DFT results

DFT (r2SCAN) run on Eu3Ga4Ge6 [C2/m] finished: bulk modulus = 61 GPa
r²SCAN + spin-orbit coupling run on BaCu2S2 [Pnma], holes finished: Seebeck coefficient at 900 K (doping 1e+18 per cm³) = 663 μV/K, Seebeck coefficient at 900 K (doping 1e+19 per cm³) = 472 μV/K, Seebeck coefficient at 900 K (doping 1e+20 per cm³) = 282 μV/K, Seebeck coefficient at 900 K (doping 1e+21 per cm³) = 136 μV/K
DFT (r2SCAN) run on Mo2Ni3Si [Amm2] finished: resistivity times mean free path along worst axis = 25.4 ×10⁻¹⁶ Ω m², spin polarisation of current = 31 %
DFT (r2SCAN) run on NiVSi [Pnma] finished: formation energy = -0.62 eV per atom
DFT (r2SCAN) run on Rh₂NbHf₃ [P4/mmm] finished: interband ε2 (0.5 eV) = 74, interband ε2 (0.75 eV) = 56, interband ε2 (1 eV) = 48, interband ε2 (1.25 eV) = 37, interband ε2 (1.5 eV) = 30, interband ε2 (2 eV) = 16
r²SCAN+rVV10 run on Au₂ZnCl₈ [C2/c] finished: energy above hull = 0.0 meV/atom, cohesive energy = 2.54 eV/atom, density = 4.55 g/cm³, formation energy with spin-orbit coupling = -0.746 eV/atom
r²SCAN+rVV10 run on InCdSbS [R3m] finished: bulk over shear modulus = 2.61, longitudinal sound speed = 3.79 km/s, transverse sound speed = 1.91 km/s, mean sound speed = 2.14 km/s, Debye temperature = 205 K, minimum lattice thermal conductivity = 0.44 W/(m K)
DFT (r2SCAN) run on AlB2-type ScB₂ finished: density of states within about 0.4 eV of the Fermi level = 0.273 states/eV per atom, Drude plasma energy (mean over directions) = 5.579 eV, Drude plasma energy (in the basal plane) = 5.707 eV, Drude plasma energy (along c) = 5.314 eV, resistivity times mean free path, ρλ (mean over directions) = 10.59 10⁻¹⁶ Ω m², resistivity times mean free path, ρλ (in the basal plane) = 9.959 10⁻¹⁶ Ω m²